melt-quenched amorphous (Bi2O3)0.558(SiO2)0.333(Al2O3)0.108 was studied in r2SCAN+rVV10 (remark: a learned potential made the glass), where its gravimetric density equals 7.045 g cm⁻³, its Young's modulus of elasticity equals 57.059 GPa, its ⟨CN_cation⟩ equals 4.822, its mean bond length equals 2.119 angstrom and its formation energy per atom equals -1.947 eV per atom.

Within r2SCAN, U4Os7Si6 (space group Im-3m) is found to have a volumetric mass density of 14.19 g cm⁻³, an energy relative to the most stable decomposition products of 413 meV atom⁻¹, an atomization energy per atom of 6.49 eV per atom and a density of states at the Fermi level of 0.92 per eV per atom.

Within r2SCAN, Sc3ZnC (space group R-3c, No. 167) is found to have a volumetric mass density of 3.94 g cm⁻³.

Within r2SCAN, GaAlSb2 (space group I-42d) is found to have a volumetric mass density of 4.84 g cm⁻³, an energy relative to the most stable decomposition products of 3 meV atom⁻¹ and an atomization energy per atom of 3.13 eV per atom.

melt-quenched amorphous (La2O3)0.58(Al2O3)0.42 was studied in r2SCAN+rVV10 (remark: a learned potential made the glass), where its gravimetric density equals 5.144 g cm⁻³, its Young's modulus of elasticity equals 84.8 GPa, its ⟨CN_cation⟩ equals 5.65, its mean bond length equals 2.264 angstrom and its formation energy per atom equals -3.52 eV per atom.

Within r2SCAN, NaLi3Cu2Sn2 (space group P-4m2) is found to have a volumetric mass density of 5.14 g cm⁻³, an energy relative to the most stable decomposition products of 58 meV atom⁻¹, an atomization energy per atom of 2.75 eV per atom and a density of states at the Fermi level of 0.29 per eV per atom.

Within r2SCAN, Cu3In (space group P6_3/mmc, No. 194) is found to have a volumetric mass density of 9.18 g cm⁻³, an energy relative to the most stable decomposition products of 20 meV atom⁻¹, an atomization energy per atom of 3.53 eV per atom and a density of states at the Fermi level of 0.32 per eV per atom.

melt-quenched amorphous (SiO2)0.55(MgO)0.35(ZrO2)0.1 was studied in r2SCAN+rVV10 (remark: a learned potential made the glass), where its gravimetric density equals 2.957 g cm⁻³, its Young's modulus of elasticity equals 90.463 GPa, its ⟨CN_cation⟩ equals 4.522, its mean bond length equals 1.849 angstrom and its formation energy per atom equals -3.039 eV per atom.

Within r2SCAN, YHf2N3 (space group P-3m1, No. 164) is found to have a volumetric mass density of 10.90 g cm⁻³, an energy relative to the most stable decomposition products of 16 meV atom⁻¹ and a density of states at the Fermi level of 0.25 per eV per atom.

melt-quenched amorphous Zr0.42Al0.3Hf0.28O1.586N0.176 was studied in r2SCAN+rVV10 (remark: a learned potential made the glass), where its gravimetric density equals 6.276 g cm⁻³, its Young's modulus of elasticity equals 154.996 GPa, its ⟨CN_cation⟩ equals 5.847, its mean bond length equals 2.060 angstrom and its formation energy per atom equals -3.341 eV per atom.

Within r2SCAN+rVV10, Pb3(BO3)2 (space group C2/m, No. 12) is found to have a volumetric mass density of 7.55 g cm⁻³, an energy relative to the most stable decomposition products of 27 meV atom⁻¹ and an atomization energy per atom of 5.46 eV per atom.

Within r2SCAN, Cd2SnGeAs4 (space group I-4, No. 82) is found to have a volumetric mass density of 5.54 g cm⁻³, an energy relative to the most stable decomposition products of 3 meV atom⁻¹, an atomization energy per atom of 2.76 eV per atom and a density of states at the Fermi level of 0.00 per eV per atom.

LaAl4Si3 (space group R-3, No. 148) was studied in r2SCAN, where its volumetric mass density equals 3.27 g cm⁻³, its energy relative to the most stable decomposition products equals 108 meV atom⁻¹, its atomization energy per atom equals 4.22 eV per atom and its density of states at the Fermi level equals 0.35 per eV per atom.

La5Ga2Sn (space group I4/mcm, No. 140) was studied in r2SCAN, where its volumetric mass density equals 6.32 g cm⁻³.

Within r2SCAN, MgY2Rh (space group P4/mmm, No. 123) is found to have a volumetric mass density of 5.277 g cm⁻³, an avg. NN distance r_NN of 3.067 angstrom, a length of lattice vector a of 3.506 angstrom, a lattice constant c of 7.809 angstrom and a mean distance d_avg of the 8 nearest atoms from the Rh site of 2.968 angstrom.

amorphous Al36Na31Si17Zr16 oxide was studied in r2SCAN+rVV10 (remark: a learned potential made the glass), where its gravimetric density equals 3.088 g cm⁻³, its Young's modulus of elasticity equals 80.757 GPa, its ⟨CN_cation⟩ equals 4.805, its mean bond length equals 2.052 angstrom and its formation energy per atom equals -3.030 eV per atom.